Simulation summary

Compound & Space group & Functional & Remark & Result \\
\hline
C$_{18}$H$_{26}$N$_{4}$O$_{12}$Zn & P$\bar{1}$ & DFT-HSE06 & - & calculated min. direct gap 4.46 eV; calculated band-gap energy (incl. SOC) 4.46 eV \\
In3CuO & P4/mbm & DFT-PBEsol & without LO-TO splitting & highest optical phonon frequency at Γ 184 cm^-1 \\
WFe3 & Immm & DFT-r2SCAN & - & plasma energy 4.61 eV; RMS Fermi velocity 4.56 ×10⁵ m/s; ρ$_{0}$ × λ 11.3 ×10⁻¹⁶ Ω m²; minimum unscreened plasma frequency 4.26 eV; largest principal plasma frequency 4.85 eV; resistivity × MFP along the best axis 10.2 ×10⁻¹⁶ Ω m² \\
Ca$_{2}$Ir$_{3}$In$_{5}$ & Cmc2$_{1}$ & DFT-r2SCAN & - & mean atoms-in-molecules (AIM) charge on Ca 1.39 e; mean atoms-in-molecules (AIM) charge on Ir -1.52 e; mean atoms-in-molecules (AIM) charge on In 0.36 e \\
EuRhSiN & P4/nmm & DFT-r2SCAN & - & largest local spin moment inside an integration sphere 6.48 μB \\
Hg4As2O7 & Pnma & DFT-r2SCAN & - & O 2p electron count per atom (filled states) 5.0; O 2p-band center vs. VBM (occupied states) -3.24 eV \\
AgCd$_{2}$GaSe$_{4}$ & I$\bar{4}$2m & r2SCAN + spin-orbit coupling & The undoped crystal's own electrons and holes change the coefficient by 10 μV/K or more up to 10¹⁸ per cm³ at 900 K, and the second set's often at heavier doping and lower temperature too. Those values hang on the gap, and on giving electrons and holes the same relaxation time. r2SCAN usually makes a gap too narrow. HSE06 gives these bands a gap of 1.39 eV & intrinsic conductivity normalised by the relaxation time τ at 600 K 0.00091 ×10¹⁸ per Ω m s; intrinsic conductivity normalised by the relaxation time τ at 900 K 0.031 ×10¹⁸ per Ω m s \\
Ir$_{2}$Cu$_{3}$Zn$_{3}$ & Pmmm & DFT-r2SCAN & - & ε$_{2}$ at 3 eV excluding the intraband (Drude) term 15; ε$_{2}$ at 5 eV excluding the intraband (Drude) term 7.1 \\
Sr$_{2}$NiIrIn$_{4}$ & Amm2 & DFT-r2SCAN & - & Ni 3d electron count per atom (filled states) 9.0; mean energy of the filled nickel 3d states measured from the Fermi level -1.45 eV; Ir 5d electron count per atom (filled states) 8.3; mean energy of the filled iridium 5d states measured from the Fermi level -2.11 eV; In 5s electron count per atom (filled states) 1.3; mean energy of the filled indium 5s states measured from the Fermi level -5.63 eV \\
Pcca BiGaO3(001) on R-3c Al2O3(11-23), fit 2 & - & r2SCAN+rVV10 with HSE06 band edges & - & valence band discontinuity ΔE$_{v}$ (positive if higher in BiGaO$_{3}$) 1.25 eV; conduction band discontinuity ΔE$_{c}$ (positive if higher in BiGaO$_{3}$) -4.01 eV \\
Fe$_{3}$Rh$_{4}$In & P4/mmm & DFT-r2SCAN & - & bare conduction-electron plasma energy E$_{p}$ 4.39 eV; absorptance averaged over the solar spectrum in the opaque limit 42 %; fraction of daylight transmitted by a 10-nm-thick film 16 %; energy width ΔE of the hyperbolic window 0.00 eV; average interband ε₂ between 800 and 2500 nm 26 \\
Y$_{2}$RhSi$_{2}$ & C2/m & DFT-r2SCAN & - & Curie temperature 163 K; magnetic ordering temperature in the mean-field approximation 254 K; paramagnetic Curie–Weiss temperature 254 K; width of the magnon spectrum 331 meV \\